DFT results

## trigonal PbGe₉Si₂ in P3m1, no. 156
GFN1-xTB (tight binding) results
density of states within about 0.4 eV of the Fermi level: 0.159 states/eV per atom

## orthorhombic TaNb₁₁ in Cmmm, no. 65
vdW-DF3-opt2 results
density of states within about 0.4 eV of the Fermi level: 1.410 states/eV per atom

## monoclinic W₄MoNbCN₅ in Pm, no. 6
optB88-vdW results
density of states within about 0.4 eV of the Fermi level: 0.440 states/eV per atom

## tetragonal Rh₄Zr₄Zn₃Mg in I4mm, no. 107
MS0 results
density of states within about 0.4 eV of the Fermi level: 0.635 states/eV per atom

## tetragonal Sn₅La₈P in I4̄, no. 82, Pb_Sn (site 1 of 2), site fraction 1/10
PBEsol results
density of states within about 0.4 eV of the Fermi level: 0.745 states/eV per atom

## orthorhombic Sn₂Ti in Fddd, no. 70, cell parameters taken from MoSn₂
r2SCAN results
density of states within about 0.4 eV of the Fermi level: 0.667 states/eV per atom
shear modulus (Hill average): 44.10 GPa
Young's modulus (Hill average): 116.0 GPa
Poisson's ratio (Hill average): 0.315
longitudinal speed of sound in a polycrystal: 4.642 km/s
transverse speed of sound in a polycrystal: 2.413 km/s

## orthorhombic Ga₂Au₃Cu₃ in Fmmm, no. 69
r2SCAN results
density of states within about 0.4 eV of the Fermi level: 0.295 states/eV per atom
highest zone-centre vibration of the computed cell: 197.0 cm⁻¹

## BaAuZn2Ga in I4mm
WC results
density of states within about 0.4 eV of the Fermi level: 0.500 states/eV per atom

## monoclinic Ir₁₂Ti₁₂Zr₁₁Y in Cm, no. 8
HSE06 results
density of states within about 0.4 eV of the Fermi level: 0.559 states/eV per atom

## triclinic SnTiNb₂S₈ in P1̄, no. 2, +3% [001] uniaxial strain
mTASK results
density of states within about 0.4 eV of the Fermi level: 0.377 states/eV per atom

## trigonal ordered Zr₀.₅Ti₀.₅N in P3m1, no. 156
PBEsol results
density of states within about 0.4 eV of the Fermi level: 0.360 states/eV per atom

## Zr8TaW in P-1
LDA results
density of states within about 0.4 eV of the Fermi level: 1.385 states/eV per atom

## tetragonal In₂AuPt₁₁Sc₂ in I4/mmm, no. 139
LDA (VWN) results
density of states within about 0.4 eV of the Fermi level: 0.541 states/eV per atom

## trigonal ordered Sn₁.₅Si₀.₅Pb in P3m1, no. 156
MS-PBEl results
density of states within about 0.4 eV of the Fermi level: 0.180 states/eV per atom

## hexagonal AlFe₃Hf₂ in P6₃/mmc, no. 194, Mo_Hf, site fraction 1/12
PBEsol results
density of states within about 0.4 eV of the Fermi level: 0.708 states/eV per atom
spin polarisation near the Fermi level: 8.29 %
net spin moment of the cell: 21.22 μB
largest spin moment on one atom: 1.483 μB

## HfCoSi in Pnma
r2SCAN results
density of states within about 0.4 eV of the Fermi level: 0.639 states/eV per atom

## trigonal TaHf₃Se₈ in P3̄m1, no. 164
MS-B86bl results
density of states within about 0.4 eV of the Fermi level: 0.236 states/eV per atom

## L12 Rh₃Ta
HISS results
density of states within about 0.4 eV of the Fermi level: 0.317 states/eV per atom

## A15 Nb₃Si
LDA results
density of states within about 0.4 eV of the Fermi level: 1.109 states/eV per atom

## orthorhombic CuPd₂Ca₂ in Immm, no. 71
PBEsol results
density of states within about 0.4 eV of the Fermi level: 0.367 states/eV per atom

## TiPt6Ga in P4/mmm, neutral Pt vacancy (next to 4 Ga and 8 Pt), 32-atom cell
HLE17 results
density of states within about 0.4 eV of the Fermi level: 0.522 states/eV per atom

## orthorhombic AlCuPtAg in Pmmm, no. 47
HSE06 results
density of states within about 0.4 eV of the Fermi level: 0.295 states/eV per atom
highest zone-centre vibration of the computed cell: 249.7 cm⁻¹

## tetragonal ditantalum silicide in I4/mcm, no. 140, Zn_Ta, site fraction 1/16
r2SCAN+SOC results
density of states within about 0.4 eV of the Fermi level: 0.476 states/eV per atom

## La3ScPd12 in P4/mmm
r2SCAN+SOC results
density of states within about 0.4 eV of the Fermi level: 0.355 states/eV per atom